BeZn2Se2Te (space group P3m1), +1.5% biaxial strain in the (10-10) plane; r²SCAN; average electron effective mass: 0.15 m0
BiCaLi (space group Pnma, No. 62); r2SCAN+rVV10; average electron effective mass: 0.51 m0
C8H12S4 (space group P-1, No. 2), pressurized to 4.5 GPa; rVV10 (remark: doubtful: the cell isn't fully relaxed); average electron effective mass: 1.48 m0
Ca3BrCl5 (space group Amm2, No. 38); LDA; average electron effective mass: 0.99 m0
HfCu2Se2S (space group P21/m, No. 11); r²SCAN (remark: doubtful); average electron effective mass: 1.11 m0
CsI2 (space group I4/mmm, No. 139); r2SCAN+rVV10; average electron effective mass: 1.10 m0
C2H4AlCl4Cu (space group Pna21, No. 33); r2SCAN+rVV10; average electron effective mass: 3.00 m0
CaAg2GeS2Se2 (space group Fmm2, No. 42); PBEsol; average electron effective mass: 0.17 m0
La2Cs2OSe3 (space group P3m1, No. 156); HSE06; average electron effective mass: 0.65 m0
TiScNO2 (space group I212121, No. 24); PBEsol; average electron effective mass: 0.66 m0
AlYSrSe4 (space group P21/m, No. 11); r2SCAN+rVV10; average electron effective mass: 0.51 m0
C16H10ZnN4S4 (space group C2), +2% biaxial strain in the (010) plane; rVV10; average electron effective mass: 2.84 m0
Al7As4Sb3 (space group R3), +2.4% uniaxial strain along [0001]; mTASK; average electron effective mass: 0.32 m0
Pb5Ge2S5Se2 (space group R3m, No. 160); r²SCAN; average electron effective mass: 0.22 m0
C12H22O2 (space group P21, No. 4); r2SCAN+rVV10; average electron effective mass: 3.10 m0
CaAt2 (space group P-3m1, No. 164), +2% equibiaxial strain in (0001); MS1; average electron effective mass: 0.23 m0
La4C4S3O (space group Cm, No. 8); r²SCAN; average electron effective mass: 2.31 m0
Gd(NO3)(OH)2 (space group P21); r2SCAN+rVV10; average electron effective mass: 12.00 m0
Be4CsAs3 (space group P4/mmm, No. 123), +1.5% [001] uniaxial strain; mBEEF (remark: doubtful); average electron effective mass: 0.39 m0
PaCsAs2 (space group R-3m, No. 166); r2SCAN+rVV10; average electron effective mass: 9.20 m0
VTa2O6 (space group C2/m, No. 12); rev-vdW-DF2+U+SOC; average electron effective mass: 1.35 m0
K6H4ClF (space group C2/m); PBEsol; average electron effective mass: 0.54 m0
KNBr (space group C2/m, No. 12); r2SCAN+rVV10; average electron effective mass: 4.50 m0
Bi2CaSO3 (space group Cm, No. 8); PBEsol; average electron effective mass: 0.44 m0